| formula | theory | minimum distance across the interface d_min [Å] | dipole potential step across the interface [eV] |
|---|---|---|---|
| RuB₂(110)/cubic GaN(110) | r2SCAN+rVV10 | 1.51 | 0.94 |